IrCo (#62)
functional: r²SCAN
G: 124 GPa
Young's modulus of elasticity: 322 GPa

InSm3S6 (#58)
functional: r²SCAN
average Sm Bader charge: 1.95 e
average In Bader charge: 1.44 e
average S Bader charge: -1.22 e